Simulation summary

crystal; symmetry; experiment; method; remark; result
AuLi3S2; Ibam; -; HSE06 hybrid DFT; -; "calculated min. direct gap 2.80 eV; density ρ 4.56 g/cc; ΔE vs. competing phases -6 meV/atom"
rocksalt sodium bromide; Fm-3m; band gap = 7.5 eV (NaCl structure, approximate value); GW (G0W0@PBE); -; calculated lowest direct band-gap energy E_dir 6.821 eV
CNbTi; P3m1; -; GGA-PBE; -; "DOS near EF (about ±0.2 eV) 1.018 states/eV per atom; average Fermi velocity 2.508 10⁵ m/s"
F5FeOZr; Cmc2_1; -; GGA-PBE; -; volume per atom 16.8 Å^3/atom
NaOSbSr2; P4/mmm; -; r2SCAN meta-GGA; -; "DOS effective mass of electrons mde 0.23 m₀; electron effective mass in the lightest direction 0.13 m₀; electron effective mass in the heaviest direction 0.34 m₀; splitting between the lowest and next conduction bands at the conduction band minimum 1.46 eV; valence-band DOS effective mass 0.33 m₀; hole effective mass in the lightest direction 0.09 m₀"
TlCl (thallium chloride); Fm-3m; "density = 6.37 g/cm³ (NaCl structure); TlCl (Pm-3m): cohesive energy = 121.7 kcal/mol"; r2SCAN meta-GGA; -; "density ρ 5.98 g/cc; ΔE vs. competing phases 7 meV/atom; atomization energy per atom 2.86 eV per atom"
TaVN; P4/nmm; -; PET-OMAD-S (machine-learned potential); without LO-TO splitting; highest Γ-point phonon frequency 575 1/cm
InBr (indium(I) bromide); Fm-3m; -; r2SCAN+rVV10, averaged at 300 K; -; average effective mass of holes 0.29 m₀